DFT results

Compound	Space group	Functional	Magnetic moment [μB/formula unit]
Ba7Zr(BO3)6	R-3	r2SCAN+rVV10	0.00
PuPd7 intermetallic	Fm-3m, no. 225	r2SCAN	0.00